DFT results

Compound; Symmetry; Method; Result
V₇YS₁₄; P3̄; r2SCAN; "unit-cell volume (Z = 1) 438.2 Å³; volume per atom 19.92 Å³"
Cu₃Pt₂Na; P6/mmm; r2SCAN; "unit cell volume 92.16 Å³; number of atoms in the cell 6"
BiPbPdCo; Amm2; PBE; "unit-cell volume 164.4 Å³; number of formula units Z 2"
InAg₄₀Sb₇S₃₂; Cm; r2SCANh; "volume of the conventional unit cell 3438 Å³; number of formula units Z 2"
Sn₃Ga₃V₁₀; P6̄2m; PBE; "unit-cell volume 252.5 Å³; number of atoms in the cell 16"
C10H13O11Pr; P-1; r2SCAN+rVV10; unit-cell volume (Z = 2) 656.6 Å³
PtCoF₆; R3̄; HSE06; volume of the conventional unit cell (hexagonal axes, Z = 3) 312.4 Å³
In₄CoSr; Pmma; PBE; "conventional cell volume 288.2 Å³; number of formula units Z 2"
MgRb₂I₄; I4/mmm; PET-MAD-S 1.6 (machine-learned potential); "unit cell volume 615.9 Å³; number of atoms in the cell 14"
GeS2; Fdd2; PBEsol; conventional cell volume (Z = 24) 1980 Å³
Ta₂MgO₆; P321; r2SCAN; conventional cell volume (27 atoms) 297.0 Å³
GaAl2P3; P3m1; PET-MAD-S 1.6 (machine-learned potential); "unit cell volume (6 atoms) 122.6 Å³; volume per atom 20.43 Å³"